{"formula": "CO2", "sg": "Pa-3, no. 205", "xc": "HSE06+D3", "volume of the unit cell (Z = 4) [Å³]": 183.3, "volume per atom [Å³]": 15.28}
{"formula": "NiAg3", "sg": "C2/m", "xc": "GGA-PBEsol", "volume of the unit cell (8 atoms) [Å³]": 120.8}